Simulation summary

| compound | symmetry | method | remark | result |
|---|---|---|---|---|
| InScAl2N4 | R-3m, #166 | PET-OMat-S (machine-learned potential) | - | volume of the unit cell (hexagonal axes) 248.1 Å³; number of formula units Z 3; volume per atom 10.34 Å³ |
| Pb3GeO4 | I4mm, #107 | MACE-MPA-0 (machine-learned potential) | - | volume of the unit cell 331.6 Å³; number of formula units Z 2 |
| Ca2F3Cl | R3m, #160 | PBEsol | - | volume of the unit cell (hexagonal axes, 18 atoms) 297.4 Å³ |
| RbNaCuP | P2_1/m, #11 | PBEsol | - | volume of the unit cell (Z = 2) 202.6 Å³ |
| MgScIrSi | F-43m, #216 | PET-OMat-S (machine-learned potential) | - | volume of the unit cell 250.2 Å³; number of atoms in the cell 16 |
| BiOs2O6 | C2/c | r2SCAN | - | volume of the unit cell (Z = 4) 429.5 Å³; volume per atom 11.93 Å³ |
| In5C3N | P63mc | SevenNet-0 (machine-learned potential) | - | volume of the unit cell (Z = 2) 301.0 Å³ |
| Ho2NiGe6 | Amm2 | r2SCAN | - | volume of the unit cell (Z = 2) 338.8 Å³ |
| ordered YAl0.75Ga0.25O3 | P-1, #2 | PBEsol | - | volume of the unit cell 206.7 Å³; number of atoms in the cell 20 |
| NbO2 | Pa-3 | SevenNet-l3i5 (machine-learned potential) | - | volume of the unit cell (Z = 4) 134.3 Å³; volume per atom 11.19 Å³ |
| CuAl3 | R-3m, #166 | EAM (force field) | - | volume of the unit cell (hexagonal axes, 12 atoms) 186.4 Å³ |
| post-perovskite manganese metagermanate | - | PBEsol | not the ground state | volume of the unit cell (Z = 4) 193.0 Å³ |
| ScV2Pd9 | P4/mmm, #123 | r2SCAN | - | volume of the unit cell 179.3 Å³; number of atoms in the cell 12 |
| Hf2TiSe6 | C2/m, #12 | HSE06+D3 | - | volume of the unit cell 440.5 Å³; number of atoms in the cell 18 |
| TaSb2BiO10 | Amm2, #38 | PBEsol | - | volume of the unit cell 482.5 Å³; number of formula units Z 2 |
| La3P2S | P-3m1, #164 | PBEsol+D3(BJ) | - | volume of the unit cell (Z = 1) 150.8 Å³; volume per atom 25.13 Å³ |
| YNiHfN3 | Pnma, #62 | r2SCAN | - | volume of the unit cell 273.4 Å³; number of formula units Z 4 |
| ordered Cd0.8Zn0.2Se | R3m, #160 | r²SCAN+rVV10 | - | volume of the unit cell (hexagonal axes) 814.8 Å³; number of atoms in the cell 30 |
| TiV2O6 | Cm, #8 | r²SCAN+U | - | volume of the unit cell (18 atoms) 196.7 Å³ |
| A-type scandium sesquioxide | - | PBE | - | volume of the unit cell (5 atoms) 56.38 Å³ |
| barium carbodiimide (BaCN2) | C2/m, #12 | BLYP | - | volume of the unit cell (Z = 2) 173.7 Å³; volume per atom 21.71 Å³ |
| Ga5C4 | P6_3/mmc, #194 | r2SCAN | - | volume of the unit cell 223.0 Å³; number of formula units Z 2 |
| Zn4N2ClF | I-42m, #121 | r²SCAN+rVV10 | - | volume of the unit cell 229.3 Å³; number of atoms in the cell 16 |
| Y2N | R-3m | HSE06+D3(BJ) | - | volume of the unit cell (hexagonal axes) 360.2 Å³; number of formula units Z 6; volume per atom 20.01 Å³ |
| Ca3Pd15Bi2 | P63/mmc | r2SCAN | - | volume of the unit cell (40 atoms) 686.8 Å³; volume per atom 17.17 Å³ |
| TiCuAl6 | Fm-3m | PET-OMAD-S (machine-learned potential) | - | volume of the unit cell 483.4 Å³; number of atoms in the cell 32 |
| MgZn3O4 | Cmmm | PBEsol | - | volume of the unit cell 154.0 Å³; number of formula units Z 2 |
| Sr2HfZrP4 | P-1, #2 | r2SCAN | - | volume of the unit cell 362.5 Å³; number of formula units Z 2 |
| TaCo2P | I41/amd | PBE | - | volume of the unit cell 392.3 Å³; number of atoms in the cell 32 |
| NaGe6 | Cmcm, #63 | GFN1-xTB (tight binding) | doubtful: it relaxed to a cell whose proportions differ from the given one's by over 8% | volume of the unit cell (Z = 4) 639.4 Å³; volume per atom 22.84 Å³ |
| double perovskite barium indium tantalate | - | r2SCAN | - | volume of the unit cell 573.2 Å³; number of formula units Z 4 |
| Ga3Al | Cmmm, #65 | r2SCAN | - | volume of the unit cell 137.1 Å³; number of formula units Z 2 |